Computed values

HgGa₄As₄S in R3m, #160 was studied in r2SCAN with spin–orbit coupling (remark: The undoped crystal's own electrons and holes change the coefficient by 10 μV/K or more up to 10¹⁸ per cm³ at 900 K, and the second set's often at heavier doping and lower temperature too. Those values hang on the gap, and on giving electrons and holes the same relaxation time. r2SCAN usually makes a gap too narrow. HSE06 gives these bands a gap of 1.01 eV), where its relaxation-time-normalized electrical conductivity of the undoped crystal at 300 K equals 7.4e-06 ×10¹⁸ per Ω m s, its relaxation-time-normalized electrical conductivity of the undoped crystal at 600 K equals 0.0073 ×10¹⁸ per Ω m s and its relaxation-time-normalized electrical conductivity of the undoped crystal at 900 K equals 0.094 ×10¹⁸ per Ω m s.

Ba₄N₂HI in R3̄m, #166 was studied in r²SCAN, where its wavenumber of the lowest-lying optical phonon at the Brillouin zone centre (negative if imaginary) equals 24.64 cm^-1, its mean electronic dielectric constant ε∞ equals 5.684 and its n_avg (long-wavelength limit, mean over directions) equals 2.384.

Within r²SCAN, silver zinc phosphate (AgZnPO₄) in P2₁/c, #14 is found to have a me* (DOS) of 0.48 m_0, a conduction band effective density of states Nc at 300 K of 8.4e+18 per cm³, a gap to the next-higher conduction band of 1.04 eV, a valence-band hole effective mass of 4.8 m_0, a m*_DOS,h of 6.6 m_0 and an effective valence band density of states (300 K) of 4.3e+20 per cm³.

Mn13FeSi2O22 in P-3m1 was studied in r2SCAN+U, where its local magnetic moment on Fe equals -4.01 μ_B.

IrGe4 in P3121 (at 300 K) was studied in r²SCAN (remark: metallic, and in good metals electrons carry most of the heat; the lattice part leaves out scattering by electrons, so may be too high), where its κ_lat equals 4.5 W/mK, its isotope-pure lattice thermal conductivity (LTC) equals 4.6 W/mK, its lattice thermal conductivity κL for 100 nm grains equals 2.5 W/mK, its thermal diffusivity of the lattice equals 2.0 mm²/s, its isochoric heat capacity per unit volume equals 2.24 MJ/(m³ K) and its heat-capacity-weighted mean anharmonic linewidth relative to frequency (%) equals 1.3.

Within HSE06, thallium(III) fluoride (TlF₃) in Pnma, #62 is found to have a calculated lowest direct bandgap of 3.267 eV.

Within r²SCAN, NaSr₂RuO₆ in P2₁/c, #14 is found to have a local magnetic moment on Ru of 0.54 μ_B.

SrGeF in R3̄m, #166 (+4.5% shear, axes [11̄00] and [112̄0]) was studied in MGGAC, where its calculated lowest direct bandgap equals 1.330 eV.

Within SevenNet-l3i5 (machine-learned potential), WNi₃ in Pm3̄n, #223 is found to have a wavenumber of the lowest-lying optical phonon at the Brillouin zone centre (negative if imaginary) of 18.75 cm^-1.

Within HLE16, W₃S₂Se₄ in P3m1, #156 (uniaxially strained by +0.5% along [112̄0]) is found to have an orientationally averaged effective hole mass (harmonic average) of 0.815 m_0.

The (101̄0) surface of Ba₃NiIr₂O₉ in P6₃/mmc, #194 (outermost layer half a plane of Ba₂Ni₂, subsurface O) was studied in r²SCAN, where its tensile surface stress τ averaged over in-plane directions equals 0.0 N/m.

InGa₇Sn₂ in Cmmm, #65 was studied in r²SCAN, where its ρλ along the worst axis equals 12.9 ×10⁻¹⁶ Ω m².